orthorhombic Cs2LiAgPo2 [#51]
functional: r2SCAN+rVV10
mass density: 5.65 g cm⁻³
formation energy with respect to competing phases: 35 meV/atom
cohesive energy: 2.72 eV per atom

orthorhombic Cs2FeCl4 [#74]
functional: r2SCAN+U+rVV10
mass density: 3.54 g cm⁻³

tetragonal CsMgI3 [#140]
functional: rev-vdW-DF2
mass density: 4.54 g cm⁻³
formation energy with respect to competing phases: 42 meV/atom

cubic NaSrIrH6 [#216]
functional: r²SCAN
mass density: 4.96 g cm⁻³
formation energy with respect to competing phases: -50 meV/atom
cohesive energy: 3.32 eV per atom

orthorhombic ZnGaON [#26]
functional: r²SCAN
mass density: 5.86 g cm⁻³
formation energy with respect to competing phases: 67 meV/atom
cohesive energy: 4.06 eV per atom

SbAsP2Se6 [P1]
functional: r2SCAN+rVV10
mass density: 4.53 g cm⁻³
formation energy with respect to competing phases: 37 meV/atom
cohesive energy: 3.03 eV per atom

3C-SiC [F-43m], -3.6% biaxial strain in the (001) plane
functional: GGA-PBEsol
mass density: 3.385 g cm⁻³
average nearest-neighbor distance: 1.857 angstrom
shortest C nearest-neighbour distance: 1.857 angstrom
distance from C to its farthest first-shell neighbor: 1.857 angstrom
(001) out-of-plane strain: 2.430 %
lab value: unstrained SiC (3C, F-43m): density = 3.2 g/cm³ (300 K)

orthorhombic UIrGe [#62]
functional: r²SCAN
mass density: 14.63 g cm⁻³
formation energy with respect to competing phases: -103 meV/atom
cohesive energy: 6.25 eV per atom
D(EF): 0.49 per eV per atom

tetragonal KInBi2 [#140]
functional: r2SCAN+rVV10
mass density: 7.37 g cm⁻³
cohesive energy: 2.35 eV per atom
D(EF): 0.482 per eV per atom

tetragonal FeCo2Be [#123]
functional: r²SCAN
mass density: 7.54 g cm⁻³
formation energy with respect to competing phases: 33 meV/atom
cohesive energy: 4.65 eV per atom
D(EF): 0.32 per eV per atom

monoclinic Li5V3O8 [#15]
functional: r2SCAN+U
mass density: 3.83 g cm⁻³
formation energy with respect to competing phases: 32 meV/atom

cubic TiNi2Zn [#225]
functional: r²SCAN
mass density: 7.80 g cm⁻³
formation energy with respect to competing phases: -17 meV/atom
cohesive energy: 4.28 eV per atom
D(EF): 0.66 per eV per atom